crystal  symmetry  case  method  remark  result
tetragonal Ga2CuAgSe4  I-4  holes  r²SCAN + spin-orbit coupling  The undoped crystal's own electrons and holes change the coefficient by 10 μV/K or more up to 10¹⁸ per cm³ at 600 K and up to 10¹⁹ at 900 K, and the second set's often at heavier doping and lower temperature too. Those values, of which some even have their sign reversed, hang on the gap, and on giving electrons and holes the same relaxation time. r2SCAN usually makes a gap too narrow. HSE06 gives these bands a gap of 1.28 eV  highest power factor over relaxation time (300 K) 10 ×10¹⁰ W/(m K² s); highest power factor over relaxation time (600 K) 32 ×10¹⁰ W/(m K² s); highest power factor over relaxation time (900 K) 49 ×10¹⁰ W/(m K² s)
cubic LaAlO3  Pm-3m  holes  HSE06 + spin-orbit coupling  -  highest power factor over relaxation time (300 K) 37 ×10¹⁰ W/(m K² s); highest power factor over relaxation time (600 K) 86 ×10¹⁰ W/(m K² s); highest power factor over relaxation time (900 K) 120 ×10¹⁰ W/(m K² s)
CaBeB2O5  P21/c  holes  r²SCAN + spin-orbit coupling  The holes are so heavy that they may hop rather than move in bands, which the calculation assumes  highest power factor over relaxation time (300 K) 9.8 ×10¹⁰ W/(m K² s); highest power factor over relaxation time (600 K) 13 ×10¹⁰ W/(m K² s)
monoclinic AgPS3  C2/m  electrons  r²SCAN + spin-orbit coupling  -  highest power factor over relaxation time (300 K) 5.7 ×10¹⁰ W/(m K² s); highest power factor over relaxation time (600 K) 16 ×10¹⁰ W/(m K² s); highest power factor over relaxation time (900 K) 25 ×10¹⁰ W/(m K² s)